{"compound": "orthorhombic cadmium zinc oxide Cd₃Zn₁₃O₁₆", "space_group": "Pmm2", "method": "PBE0", "volume of the conventional unit cell [Å³]": 404.5, "number of formula units Z": 1}